{"compound": "Fm-3m TiC(100) on Pnma Ca2Si(100)", "method": "r2SCAN+rVV10", "shortest distance across [Å]": 2.55, "interface dipole [eV]": 1.98}
{"compound": "AlCoPdSc", "space_group": "F-43m", "method": "r2SCAN + spin-orbit coupling", "orbital moments (spins along c, Co) [μB]": 0.046, "orbital moments (spins along c, Pd) [μB]": 0.009, "orbital moments (spins along a, Co) [μB]": 0.049, "orbital moments (spins along a, Pd) [μB]": 0.001}